Nb3Pd in P4/mmm
functional: r²SCAN
crystallographic density Dx: 9.318 g/cm^3
average nearest-neighbour interatomic distance: 2.815 Å
cell length a: 4.539 Å
lattice parameter c: 3.331 Å
minimum Pd–neighbor distance d_min: 2.815 Å

V2W4B2C5 in P-6m2
functional: r²SCAN
crystallographic density Dx: 12.29 g/cm^3
energy relative to competing phases: 61 meV per atom
E_coh per atom: 7.38 eV per atom
electronic DOS g(EF): 0.33 per eV per atom